formula, symmetry, functional, result
RhSe2, P4_2/mnm, DFT (PBEsol), conventional cell volume (6 atoms) 120.8 Å³; volume per atom 20.14 Å³
Tl3SbS3, R3m, PET-OMat-S (machine-learned potential), conventional cell volume (hexagonal axes) 635.8 Å³; number of atoms in the cell 21
Rb2PtF6, Fm-3m, SOGGA11, conventional cell volume (Z = 4) 851.5 Å³
Nb2NiGe2, C2/m, DFT (r2SCAN), conventional cell volume (20 atoms) 302.5 Å³
BiSe2, C2/m, PET-MAD-S 1.6+D3(BJ) (machine-learned potential), conventional cell volume (24 atoms) 665.3 Å³; volume per atom 27.72 Å³
CsNaMg2Sb2, C2/m, DFT (PBEsol), conventional cell volume (12 atoms) 380.5 Å³
NaBi3O4Br2, Amm2, DFT (r2SCAN), conventional cell volume 393.2 Å³; number of atoms in the cell 20
ordered CsHg2.5Cd0.5, Amm2, r2SCAN+rVV10, conventional cell volume 562.2 Å³; number of atoms in the cell 16
Ba2Ag2SnSe4S, Cm, DFT (PBEsol), conventional cell volume (Z = 2) 510.5 Å³; volume per atom 25.53 Å³
HgSe2, Pa-3, DFT (PBE), conventional cell volume (Z = 4) 323.6 Å³
HfSnSi2O8, Immm, MACE-MPA-0 (machine-learned potential), conventional cell volume (Z = 2) 245.1 Å³; volume per atom 10.21 Å³
La2Y2In2O, I4/mmm, DFT (PBEsol), conventional cell volume 369.0 Å³; number of atoms in the cell 14
H2InI5, P1, HSE06+D3(BJ), conventional cell volume (Z = 1) 271.1 Å³; volume per atom 33.89 Å³
Cu4ZrTe4, P-43m, DFT (r2SCAN), conventional cell volume (9 atoms) 224.2 Å³
ordered RhIn0.2Al0.8, P4/mmm, DFT (PBEsol), conventional cell volume (10 atoms) 137.7 Å³
Ru2CuAl3, Cmmm, DFT (PBEsol), conventional cell volume 156.6 Å³; number of formula units Z 2
Tl2CeS2Br2, I4/mmm, r2SCAN+rVV10, conventional cell volume 460.9 Å³; number of formula units Z 2
Zr6Mn2FeRh3, Cmmm, AM05, conventional cell volume 390.5 Å³; number of formula units Z 2
Na4Tb3BiS8, R-3m, DFT (r2SCAN), conventional cell volume (hexagonal axes) 1109 Å³; number of formula units Z 3
Cs3RbOI2, Immm, AM05, conventional cell volume (Z = 2) 613.0 Å³
LiGaSSe, R3m, HSE06+D3(BJ), "conventional cell volume (hexagonal axes, Z = 6) 442.8 Å³"
CeRh2P2, P4/nmm, DFT (PBE), conventional cell volume (10 atoms) 167.5 Å³
NaFe6P4, P-6m2, DFT (r2SCAN), conventional cell volume 136.6 Å³; number of atoms in the cell 11
C10H14ClN3O2, Cc, r2SCAN+rVV10, conventional cell volume (120 atoms) 1093 Å³
bcc Cu, -, MACE-MPA-0 (machine-learned potential), conventional cell volume 24.23 Å³; number of atoms in the cell 2
Gd3YO6, R-3, r2SCAN+rVV10, conventional cell volume (hexagonal axes) 926.4 Å³; number of atoms in the cell 60
La2YPt4Ge3, P-4m2, DFT (r2SCAN), conventional cell volume 209.2 Å³; number of formula units Z 1
Y2FeIrAl4, Amm2, DFT (r2SCAN), conventional cell volume (Z = 2) 299.7 Å³
Te3P4, R-3m, r2SCAN+D3(BJ), conventional cell volume (hexagonal axes) 935.1 Å³; number of formula units Z 6
KSmSe4, P4/nbm, DFT (PBE), conventional cell volume 339.6 Å³; number of formula units Z 2
Y3Co2Si7, Amm2, DFT (r2SCAN), conventional cell volume (Z = 2) 397.2 Å³
Bi4SbO4I, C2/m, MACE-MPA-0 (machine-learned potential), conventional cell volume (20 atoms) 424.1 Å³